Q: What does DFT (r2SCAN) give for orthorhombic Sc4SiS2 (space group Cmcm, orthorhombic)?
A: The bulk modulus is 95 GPa.